DFT results

* Br4ClCs2ISn2 (Amm2): LDA unit cell volume 731.3 Å³, number of formula units Z 2
* Cr2CoPt9 intermetallic (P4/mmm): r²SCAN unit cell volume 177.0 Å³, number of formula units Z 1, volume per atom 14.75 Å³
* BCCeCsO6 (Cc): r2SCAN+rVV10 cell volume (Z = 4) 606.0 Å³
* NiPdSi2 (P21): PET-OMat-S (machine-learned potential) conventional cell volume 104.1 Å³, number of formula units Z 2
* Ba2Cu4O8Y (Y124): LDA cell volume V (Z = 2) 380.4 Å³
* nickel gallium sulfide (Ni2GaS3) (Cc): MACE-MPA-0 (machine-learned potential) cell volume V (24 atoms) 422.3 Å³
* 2H-Si0.5Ge0.5: r²SCAN conventional cell volume 85.20 Å³, number of atoms in the cell 4
* WN (P63mc): SG4 unit cell volume (Z = 8) 159.6 Å³
* titanium zinc germanide (Ti6ZnGe) (Fm-3m): r²SCAN unit cell volume 511.0 Å³, number of formula units Z 4, volume per atom 15.97 Å³
* Cu2NiSn intermetallic (Fm-3m): PET-OMat-S (machine-learned potential) cell volume V (16 atoms) 222.4 Å³
* MgHf3Pt2 intermetallic (P4/mmm): GGA-PBEsol volume of the unit cell (6 atoms) 110.4 Å³
* cadmium indium oxide (Cd3InO4) (I-42m): r²SCAN volume of the conventional unit cell (Z = 2) 261.4 Å³
* NaNSiO (R3m): GGA-PBEsol volume of the conventional unit cell (hexagonal axes) 192.5 Å³, number of atoms in the cell 12
* Nb3Al5 intermetallic (Cmmm): r²SCAN unit cell volume 260.0 Å³, number of atoms in the cell 16, volume per atom 16.25 Å³
* Y2MgAu3Ga4 intermetallic (P-4m2): r²SCAN unit cell volume (10 atoms) 196.4 Å³
* AsFe2PSr (I4mm): PET-OMAD-S (machine-learned potential) cell volume (Z = 2) 165.6 Å³